CuMg2InSe4 in I-42m, no. 121, light: 638, lifetime: 1, gap: HSE06, bands: semilocal / HSE06, with r2SCAN's spin-orbit correction / calculated energy gap of the cell's light-absorbing material: 1.83 eV